According to r²SCAN, the N_O–Si_Hf complex in zircon-type HfSiO4 (remark: N_O–Si_Hf(+4) may not be converged) has a (+4/+3) level relative to the valence band maximum of -0.10 eV.
At the PBEsol level, KYbW2O8 (C2/c, monoclinic) shows a V/N of 12.9 A^3/atom.
According to r2SCAN + SOC, holes in Pb2MgWO6 (Fm-3m) has a maximum power factor per unit relaxation time (PF/τ) for Seebeck magnitudes ≥ 100 μV/K at 300 K of 9.8 ×10¹⁰ W/(m K² s).
According to PBEsol, the (101) surface of LiNiPd2 (P4/mmm) has a work function φ of 4.50 eV.
At the r²SCAN level, Nb6WFe (I4/mmm) shows a density of states at the Fermi energy including spin-orbit interaction of 0.76 per eV per atom and a cohesive energy per atom with spin-orbit coupling (SOC) of 6.25 eV/atom.
According to DD-RSH-CAM, Mg6S5Se (C2/m, monoclinic) has a calculated E_gap of 3.89 eV.
According to GLLB-SC, A-type Y2O3 (P-3m1, trigonal) (-1% uniaxial strain along [11-20]) has a directionally averaged hole effective mass (harmonic mean) of 1.049 m_e.
According to HSE06, Ca2FeWO6 (P1, triclinic) has a calculated E_gap of 2.16 eV.
At the r²SCAN level, Sc3IrIn3Si2 (P-62m, hexagonal) shows an In–Si nearest-neighbor distance of 2.65 Å, an Ir–In nearest-neighbor distance of 2.73 Å and a Sc–Ir nearest-neighbor distance of 2.82 Å.
At the r2SCAN with HSE06 band edges level, the point defect S_Se in Mg2ZnSe2S (Cmc21, orthorhombic) (in the growth that favours it most) shows a defect formation energy at the valence band maximum (q = +1) of -0.01 eV and a defect formation energy at the valence band maximum (q = 0) of 0.13 eV.
At the r2SCAN+U level, InWO4 (P21/c) shows an rms vibrational amplitude of O in the a direction at 298 K of 0.078 Å, a r.m.s. amplitude of vibration of oxygen parallel to the b axis at 298 K of 0.081 Å and an rms thermal displacement of O atoms parallel to c at 298 K of 0.076 Å.
According to r²SCAN, SrCaW2O8 (I-4, tetragonal) has a calculated E_gap of 4.76 eV.
At the PBEsol level, Ta2Mn3Al (P4/mmm, tetragonal) shows a magnetic moment of 0.28 μB per atom.
At the r²SCAN level, SrNi2GeP (I4mm, tetragonal) shows a product of resistivity and electron mean free path along the least favourable axis of 15.0 ×10⁻¹⁶ Ω m².
According to r2SCAN+rVV10, LiUO2(PO4)·4H2O (P4/n) has a P 3p electron count per atom (filled states) of 1.0, a barycentre of the filled part of the P 3p band referenced to the valence band edge E_v of -4.90 eV, an O 2p electron count per atom (filled states) of 4.9 and a barycentre of the filled part of the O 2p band referenced to the valence band edge E_v of -2.75 eV.
According to r²SCAN, åkermanite (Ca2MgSi2O7) has a main component V_zz of the EFG tensor at Ca of -2.91 ×10²¹ V/m², an asymmetry parameter of the electric field gradient at Ca of 0.42, a magnitude of the Ca quadrupole coupling constant of 2.87 MHz, a maximum calcium nuclear quadrupole resonance (NQR) frequency of 0.604 MHz, a main component V_zz of the EFG tensor at Mg of 0.46 ×10²¹ V/m² and an asymmetry parameter of the electric field gradient at Mg of 0.00.
At the r²SCAN level, WIr8 (I4/mmm, tetragonal) shows an ε_2^inter(3 eV) of 25 and an ε_2^inter(5 eV) of 8.8.
According to r²SCAN, Y(CO3)2 (I-42d) has an E_form of -1.99 eV/atom.
According to r2SCAN+rVV10, B17H17S2 (P-1, triclinic) has a calculated E_g^dir of 3.25 eV.
According to r²SCAN, BaZnSn2 (Cmcm, orthorhombic) has a CIELAB lightness L* of 75, a CIE a* of 1, a CIELAB b* of 0.00 and a chroma in the CIE L*a*b* colour space of 1.
According to mTASK, a (010) slab of Rb2HOCl (P21/m, monoclinic) (4.4 Å film) (remark: doubtful: the result may have an error that comes from the set-up or the analysis) has a calculated min. direct gap of 4.661 eV.
According to r²SCAN, AlRhO3 (P63/mmc, hexagonal) has an ion-clamped dielectric constant of 5.57, an ionic contribution to the dielectric constant of 4.51, a refractive index n of 2.36, a birefringence of 0.502, a R (below E_g) of 0.164 and an α_el of 7.12 Å³ per formula unit.
According to r²SCAN, Au_i migration in SiC (P63mc, hexagonal) (4H, q = +1) has an energy barrier for migration within the (0 0 1) plane of 0.90 eV and an upper bound on the 3D migration barrier of 1.79 eV.
According to r²SCAN, AgGeSiAs2P (P1, triclinic) has a near-Fermi-level density of states (DOS, window half-width ≈ 0.4 eV) of 0.156 states/eV per atom, a largest normal-mode wavenumber at the simulation cell's Brillouin-zone center of 402.5 cm^-1 and a mixing energy relative to AgGeSiP3 and AgGeSiAs3 in the Cm structure of 10.34 meV/atom.